DFT results

crystal, symmetry, theory, remark, result
Cu₃NiTi₄, Pmm2, r²SCAN, -, unit cell volume (Z = 1) 111.6 Å³
Al₃Fe₅, Cmmm, r²SCAN, doubtful: it relaxed to a cell whose proportions differ from the given one's by over 8%, volume of the conventional unit cell (16 atoms) 201.1 Å³